Calculated properties

GFN1-xTB (tight binding) run on w-InN finished: unit-cell volume (Z = 2) = 69.66 Å³